| compound | space group | functional | remark | result |
|---|---|---|---|---|
| ScNiP | P-62m | r2SCAN | - | magnetic moment per formula unit 0.00 μB |
| Ca16 Ge16 N31 P1 | C2, monoclinic | r2SCANh | - | magnetic moment 0.00 μB/formula unit |
| perovskite MgNi₃C | - | r2SCAN | the magnetic order is undecided | total spin moment 0.56 μB/formula unit |
| Pd2 Pt3 Se5 | P-43m, cubic | r2SCAN | - | total magnetic moment 0.00 μB per formula unit |
| Ge1 Li6 Sn1 | P4/mmm, tetragonal | r2SCAN | - | magnetic moment 0.00 μB per formula unit |
| As3 Lu1 Zr2 | P-3m1, trigonal | r2SCAN | - | total spin moment 0.00 μB/formula unit |
| In4 O7 V2 | P-3m1, trigonal | r2SCAN+rVV10 | - | total spin moment 0.00 μB per formula unit |
| As1 Ca1 Fe2 P1 | P4/mmm, tetragonal | PBEsol | - | magnetic moment 0.00 μB/formula unit |
| Ga3 Sr2 Zn5 | P-4m2, tetragonal | r2SCAN | - | total magnetic moment 0.00 μB per formula unit |
| InTiO3 | P21/c | r2SCAN+U | - | net magnetisation per formula unit 0.00 μ_B |
| Ir1 V1 | Pm-3m, cubic | SCAN | - | magnetic moment per formula unit 1.71 μB |
| Ga1 N4 Zr4 | Cmcm, orthorhombic | r2SCAN | - | total magnetic moment per formula unit 0.00 μB |